Q: What does GFN1-xTB (tight binding) give for Zr2SeS in C2/c?
A: The unit cell volume is 339.0 Å³ and the number of formula units Z is 4.

Q: What does r2SCAN+rVV10 give for ScNa3Br6 in P-31c, #163?
A: The cell volume is 580.2 Å³, the number of atoms in the cell is 20 and the volume per atom is 29.01 Å³.

Q: What does PBEsol+D3(BJ) give for zinc nitride in P63/mmc, #194?
A: The volume of the conventional unit cell is 112.5 Å³ and the number of formula units Z is 2.

Q: What does rev-vdW-DF2 give for PdBaSbO6 in P312, #149?
A: The volume of the unit cell (Z = 1) is 140.1 Å³ and the volume per atom is 15.56 Å³.